Calculated properties

r²SCAN+rVV10, with independent particles predicts that SrInAs (P4/nmm) has a film extinction coefficient at 193 nm of 1.80 and a 193 nm refractive index (RI) of the film of 1.18.
r²SCAN with the gap of HSE06, with independent particles predicts that orthorhombic ZnTa₂O₆ has a film extinction coefficient at 193 nm of 1.24 and a 193 nm refractive index (RI) of the film of 3.00.
r²SCAN+U with the gap of HSE06, with independent particles gives V₂(SO₄)₃ (P2₁/c) a film extinction coefficient at 193 nm of 0.27 and a 193 nm refractive index (RI) of the film of 1.94.